r2SCAN with HSE06 band edges gives N replacing Se in Cu$_3$In$_2$GaSe$_6$ (space group C2) (site 4c at 0.23 0.13 -0.0, in the growth that favours it most) a formation energy (charge 0, Fermi level at VBM) of 2.86 eV and a formation energy (charge -1, Fermi level at VBM) of 2.90 eV.
r2SCAN meta-GGA predicts that the (001) face of Ca$_2$Zn$_3$Ga$_4$Ge (space group P-4m2) (terminated by a half layer of Ca, with Zn beneath) has a work function φ of 2.93 eV.
r2SCAN meta-GGA predicts that Hf$_2$RuPd (space group Fm-3m) has a CIELAB lightness L* of 69, a CIE 1976 a* coordinate of 9, a colour coordinate b* of 1 and a CIE 1976 a,b chroma of 9.
r2SCAN+U, with HSE06's ε∞ gives KNa2CaFe2(PO4)3 (space group C2/c) a highest zone-centre vibrational frequency including the LO shift of 1173 cm⁻¹ and a Pekar factor 1/ε$_∞$ − 1/ε_0 of 0.267.
HSE06 hybrid DFT gives rhombohedral perovskite CsGeCl$_3$ an a-axis lattice constant of 7.806 Å and a lattice parameter c of 9.665 Å.
r2SCAN meta-GGA predicts that InGa$_2$ (space group Cmmm) has a number of 5s electrons per indium atom in filled states of 1.2, an E$_F$-referenced center of mass of the occupied In 5s partial DOS of -4.55 eV, a number of 5p electrons per indium atom in filled states of 1.6, an E$_F$-referenced center of mass of the occupied In 5p partial DOS of -4.17 eV, a number of 4s electrons per gallium atom in filled states of 1.3 and an E$_F$-referenced center of mass of the occupied Ga 4s partial DOS of -5.15 eV.
r2SCAN+rVV10 gives GaSbS$_3$ (space group Pnma) a V/N of 22.7 Å^3/atom.
r2SCAN meta-GGA gives antiperovskite MgCo$_3$C an abs. cross section per particle volume (small sphere in water, 400–700 nm) of 19 μm²/μm³ and an abs. cross section per particle volume (small sphere in water, 700–1350 nm) of 4.3 μm²/μm³.
r2SCAN and PBEsol+U predicts that NiFeSe$_4$ (space group P2$_1$/c) has an ε$_{inf}$ of 16.0, a lattice contribution to the permittivity ε$_{latt}$ of 1.79, a refractive index n of 4.00, a linear birefringence of 0.159, a R (below E$_g$) of 0.360 and an α$_e$ of 20.5 Å³ per formula unit.
r2SCAN meta-GGA gives EuPtH$_6$ (space group R-3m) an average QTAIM atomic volume of Eu of 19.6 Å^3, an average QTAIM atomic volume of Pt of 20.0 Å^3 and an average QTAIM atomic volume of H of 6.7 Å^3.
rVV10 gives InSbSeTe$_2$ (space group C2/m) a lowest q = 0 optical phonon frequency ν$_{opt}$ (minus sign if imaginary) of 38.26 cm⁻¹.
HSE06 hybrid DFT gives migration of the Sn$_{B}$–V$_{B}$ pair in zinc-blende BAs (q = -2) (remark: The r2SCAN search in 216 sites also met a path whose top is at only about 3.6 eV) a 3D migration barrier of 4.05 eV and a highest transition state energy for dopant hopping of 1.49 eV.
HSE06 hybrid DFT predicts that La3ScO6 (space group R-3) has a computed band-gap energy of 5.67 eV.
r2SCAN meta-GGA predicts that TbFe4Al8 (space group I4/mmm) has an abs. cross section per particle volume (small sphere in water, 400–700 nm) of 15 μm²/μm³ and an abs. cross section per particle volume (small sphere in water, 700–1350 nm) of 5.6 μm²/μm³.
r2SCAN meta-GGA predicts that Ba$_3$AgAl (space group P2$_1$/m) has a computed band-gap energy of 0.00 eV.
DFT (PBEsol) predicts that BaSrSb$_2$O$_6$ (space group Cm) (remark: doubtful) has an orientationally averaged effective hole mass (harmonic average) of 0.749 m0.